Computed values

rhombohedral Tl3BaInI6 in R3c was studied in r2SCAN+rVV10, where its volume of the conventional unit cell (hexagonal axes) equals 2813 Å³, its number of formula units Z equals 6 and its volume per atom equals 42.62 Å³.
hcp Ru in P63/mmc was studied in OFR2, where its volume of the conventional unit cell (2 atoms) equals 26.78 Å³.
Within HSE06 hybrid DFT, B1 AlN is found to have a volume of the conventional unit cell (8 atoms) of 65.50 Å³.
Within SevenNet-l3i5 (machine-learned potential), orthorhombic BaAg2ZrTe4 in Cmm2 is found to have a volume of the conventional unit cell of 573.9 Å³ and a number of formula units Z of 2.
Within LC-ωPBE, rhombohedral Al2NP in R3m is found to have a volume of the conventional unit cell (hexagonal axes, 12 atoms) of 175.5 Å³.
monoclinic Li2CoGeO4 in P2/m was studied in GGA-PBE, where its volume of the conventional unit cell (Z = 1) equals 73.83 Å³ and its volume per atom equals 9.229 Å³.
CdI2-type SnSe2 was studied in PBE+D3(BJ), where its volume of the conventional unit cell (3 atoms) equals 76.40 Å³ and its volume per atom equals 25.47 Å³.
K2IrBr6 in P4/mnc was studied in r2SCAN meta-GGA, where its volume of the conventional unit cell equals 549.5 Å³ and its number of formula units Z equals 2.
Within r2SCAN meta-GGA, rhombohedral Cs2Pb2Te3 in R32 is found to have a volume of the conventional unit cell (hexagonal axes) of 1193 Å³ and a number of atoms in the cell of 21.
LaAgZn2 in Fm-3m was studied in r2SCAN meta-GGA, where its volume of the conventional unit cell equals 330.2 Å³ and its number of formula units Z equals 4.
tetragonal Ti2AgAl8 in P4/mmm was studied in WC, where its volume of the conventional unit cell equals 181.4 Å³, its number of atoms in the cell equals 11 and its volume per atom equals 16.49 Å³.
rock-salt NbC in Fm-3m was studied in DFT-LDA, where its volume of the conventional unit cell (Z = 4) equals 86.91 Å³ and its volume per atom equals 10.86 Å³.